Computed values

crystal & space group & method & volume of the unit cell [Å³] & number of formula units Z & volume per atom [Å³] \\
\hline
ZrMo2N4 & No. 19 & r2SCAN meta-GGA & 316.7 & 4 & 11.31 \\